## orthorhombic indium gallium nitride InGaN2 (Pmc21), N-on-In antisite defect
HSE06 results
ε(+2/0) − Ev: 0.85 eV
Ec − ε(+2/0): 0.74 eV

## monoclinic Ca2Ba3Si2N6 (C2/c), H interstitial
r2SCAN with HSE06 band edges results
remark: further charges may be stable
ε(+1/−1) − Ev: 1.48 eV
Ec − ε(+1/−1): 1.15 eV

## monoclinic Al2Cu2TeSe3 (C2), Se vacancy defect, crystallographic site 4c, frac. coords. [0.25, 0.26, 0.75]
HSE06 results
remark: further charges may be stable
ε(+2/0) − Ev: 0.48 eV
Ec − ε(+2/0): 1.61 eV
acceptor ionization energy (0/−1): 1.32 eV
Ec − ε(0/−1): 0.77 eV
ε(−1/−2) − Ev: 1.86 eV
Ec − ε(−1/−2): 0.23 eV

## θ-Al2O3 (C2/m), Hf on Al's site next to Hf on Al's site
r²SCAN results
remark: the host may rearrange around Hf_Al–Hf_Al(-1)
acceptor ionization energy (0/−1): 5.01 eV

## zinc-blende BAs, complex formed by an As vacancy defect and C substituting for As
r²SCAN results
remark: C_As–v_As(0) can rearrange into a lower defect; at or just beyond a band edge in HSE06
ε(+1/0) − Ev: -0.32 eV

## thortveitite-type Y2Si2O7, H interstitial
r2SCAN with HSE06 band edges results
ε(+1/−1) − Ev: 4.22 eV
Ec − ε(+1/−1): 2.38 eV

## monoclinic indium gallium zinc oxide InGaZnO4 (P2/m), complex formed by an O vacancy defect and N substituting for O, ordered alloy phase
PBE0 results
remark: the host may rearrange around N_O–v_O(+4); N_O–v_O(+4) may not be converged
ε(+4/+2) − Ev: 1.11 eV

## tetragonal Cd3Mg2TeS4 (I-4m2), Ho substituting for Cd, Wyck. 2a, frac. coords. 0 0 0
r2SCAN+rVV10 with HSE06 band edges results
remark: 4f levels left out
ε(+1/0) − Ev: 1.73 eV
donor ionization energy (+1/0): 0.04 eV

## Bi2Ti4O11 (C2/c), Ti on Bi's site
HSE06 results
remark: further charges may be stable
ε(+1/0) − Ev: 2.90 eV
donor ionization energy (+1/0): 0.70 eV

## β-Si3N4 (P63/m), complex formed by a N vacancy defect and O substituting for N
HSE06 results
remark: the host may rearrange around O_N–v_N(-3); the host may rearrange around O_N–v_N(-4); O_N–v_N(-4) may not be converged
ε(−3/−4) − Ev: 5.31 eV
Ec − ε(−3/−4): 0.46 eV

## gallium phosphide GaP, complex formed by a P vacancy defect and Si substituting for Ga
r²SCAN results
remark: Si_Ga–v_P can rearrange into a lower defect
ε(+2/0) − Ev: 0.57 eV
acceptor ionization energy (0/−1): 1.18 eV

## tetragonal Ca4GeP4 (P42/nmc), Ge-on-P antisite defect
r2SCAN with HSE06 band edges results
remark: further charges may be stable
ε(+3/+1) − Ev: 0.27 eV
Ec − ε(+3/+1): 0.54 eV
ε(+1/0) − Ev: 0.29 eV
donor ionization energy (+1/0): 0.51 eV

## La3CuSiS7 (P63), Si vacancy
r2SCAN with HSE06 band edges results
remark: further charges may be stable
ε(+2/0) − Ev: 0.95 eV
Ec − ε(+2/0): 1.72 eV
ε(0/−2) − Ev: 1.33 eV
Ec − ε(0/−2): 1.34 eV
ε(−2/−4) − Ev: 1.94 eV
Ec − ε(−2/−4): 0.73 eV

## orthorhombic BaSbO2Cl (Cmcm), K substituting for Ba
r2SCAN with HSE06 band edges results
remark: further charges may be stable
acceptor ionization energy (0/−1): 0.86 eV
Ec − ε(0/−1): 3.12 eV

## β-Ga2O3, Mg substituting for Ga
HSE06 results
ε(+1/0) − Ev: 0.39 eV
donor ionization energy (+1/0): 3.79 eV
acceptor ionization energy (0/−1): 0.79 eV
Ec − ε(0/−1): 3.40 eV
experiment: Ga2O3 (β, C2/m): defect level above the valence band = 1.05 eV (for Mg, acceptor, peak specific to Mg doping, approximate, PICTS), defect level above the valence band = 1.1 eV (single crystal, for Mg, acceptor (0/-), level assumed equal to activation energy, resistivity activation energy)

## monoclinic GaPoBr (P21/c), Ga vacancy defect
r2SCAN+rVV10 with HSE06 band edges results
ε(−1/−2) − Ev: 1.51 eV
Ec − ε(−1/−2): 0.69 eV
ε(−2/−3) − Ev: 1.86 eV
Ec − ε(−2/−3): 0.34 eV

## triclinic Li2Rb2SiO4 (P-1), Al substituting for Si
HSE06 results
ε(+1/0) − Ev: 0.50 eV
donor ionization energy (+1/0): 5.23 eV
acceptor ionization energy (0/−1): 1.35 eV
Ec − ε(0/−1): 4.38 eV

## 6H-ZnS (P63mc), Li on Zn's site, site 2a at 0 0 0
DD-RSH-CAM results
remark: further charges may be stable
ε(+1/0) − Ev: 0.59 eV
donor ionization energy (+1/0): 3.52 eV
acceptor ionization energy (0/−1): 0.65 eV
Ec − ε(0/−1): 3.46 eV
experiment: ZnS (phase not stated): defect level above the valence band = 150 meV, or 0.15 eV (for Li, acceptor)

## magnesium oxide MgO, B substituting for Mg
PBE0 results
ε(+1/0) − Ev: 6.07 eV
acceptor ionization energy (0/−1): 6.60 eV

## monoclinic lanthanum aluminum oxide La4Al2O9 (P21/c), native La interstitial
r2SCAN with HSE06 band edges results
acceptor ionization energy (0/−1): 5.37 eV
Ec − ε(0/−1): 0.35 eV

## tetragonal scandium tungsten oxide Sc2WO6 (P42/mnm), H interstitial
r2SCAN with HSE06 band edges results
remark: further charges may be stable
ε(+1/0) − Ev: 3.22 eV
donor ionization energy (+1/0): 0.71 eV

## orthorhombic gold oxide Au2O3 (Fdd2), O vacancy defect, Wyck. 8a, frac. coords. 0 0 0.06
r2SCAN with HSE06 band edges results
acceptor ionization energy (0/−1): 1.95 eV
Ec − ε(0/−1): 0.56 eV

## tetragonal CdMgSi2P4 (I-4), C substituting for P
r2SCAN with HSE06 band edges results
remark: further charges may be stable
acceptor ionization energy (0/−1): 0.28 eV
Ec − ε(0/−1): 1.83 eV

## wurtzite AlN (P63mc), Y on Al's site
r²SCAN results
ε(+1/0) − Ev: -0.23 eV